| Formula | Symmetry | Case | Functional | Remark | net magnetic moment μ [μB per atom] |
|---|---|---|---|---|---|
| GdI<sub>3</sub> | R-3 | - | r2SCAN+rVV10 | - | 0.00 |
| Ge3Se2S | P3m1 | - | r2SCAN+rVV10 | - | 0.00 |
| Hf2VS4Se2 | P3m1 | on the lattice of Mo2VS4Se2 | HSE06+D3(BJ) | - | 0.11 |
| Nb<sub>2</sub>Co<sub>3</sub>Zn<sub>2</sub> | R-3m | - | SOGGA | - | 0.11 |
| Tm<sub>2</sub>Ge<sub>2</sub>O<sub>7</sub> | Fd-3m | - | r²SCAN | 4f moments left out | 0.00 |
| VFeCoAu | Pmmm | - | LDA | doubtful | 0.23 |
| MnRhCoSi (110) surface | F-43m | thickness t = 6.1 Å | GGA-PBEsol | - | 1.05 |
| LiAg<sub>3</sub>O<sub>4</sub> | P-43n | - | r²SCAN | - | 0.00 |
| HfFe<sub>4</sub>Al | F-43m | UUDD spin arrangement | vdW-DF2 | - | 0.00 |
| Cu<sub>3</sub>Pd<sub>3</sub>S<sub>8</sub> | R-3m | - | r²SCAN | - | 0.00 |
| Ce2CoZrS5 | Cmc21 | - | r²SCAN | - | 0.01 |
| CeAlSi2 | P-3m1 | - | r²SCAN | - | 0.00 |
| Mn<sub>2</sub>Se<sub>3</sub>S | Pm | - | r2SCAN+rVV10 | - | 1.00 |
| Ru<sub>3</sub>IrO<sub>8</sub> | Immm | - | r²SCAN | - | 0.04 |
| EuCuP<sub>2</sub>O<sub>7</sub> | P-1 | - | r2SCAN+U | - | 0.55 |
| Fe6Ga2B | P-62m | - | r²SCAN | - | 1.67 |